First-principles data

LaMgPd in P-62m; GGA-PBEsol; unit cell volume 208.1 Å³; number of formula units Z 3
MgHg2Te3 in Cc; r2SCAN+rVV10; cell volume V 823.4 Å³; number of formula units Z 4
Ti3NiAg2Al15 in Cm; EAM (force field) (remark: doubtful: it relaxed to a cell whose proportions differ from the given one's by over 8%); unit cell volume 699.3 Å³; number of atoms in the cell 42
Hf2PdSi2 in Immm; r²SCAN; unit cell volume 164.8 Å³; number of atoms in the cell 10